Computed values

| Formula | Space group | Theory | Result |
|---|---|---|---|
| Cs2NaVBr6 | Fm-3m | r2SCAN+rVV10 | unit cell volume 1265 Å³; number of formula units Z 4; volume per atom 31.63 Å³ |
| ScGa2Al2N5 | R3m, rhombohedral | GGA-PBEsol | cell volume (hexagonal axes) 346.8 Å³; number of atoms in the cell 30 |
| LaY2Se3 | Immm | GGA-PBEsol | volume of the unit cell 293.4 Å³; number of formula units Z 2 |
| IrSn | R-3m, rhombohedral | MACE-MPA-0 (machine-learned potential) | conventional cell volume (hexagonal axes, Z = 3) 108.3 Å³ |
| Pr2Mg5Bi5 | R-3m, rhombohedral | r²SCAN | cell volume V (hexagonal axes, 36 atoms) 1084 Å³; volume per atom 30.11 Å³ |
| V2MoC2 | Cmc21 | r²SCAN | unit cell volume 205.7 Å³; number of formula units Z 4 |
| bcc Fe | Im-3m | DFT-LDA | unit cell volume (2 atoms) 21.22 Å³; volume per atom 10.61 Å³ |
| NaAlSe2 | I4/mcm, tetragonal | GGA-PBE | volume of the unit cell (Z = 4) 378.4 Å³ |